First-principles data

Formula  Symmetry  Method  Conventional cell volume [Å³]  Number of formula units Z
Cd2STe  P3m1  PBE+D4  118.9  1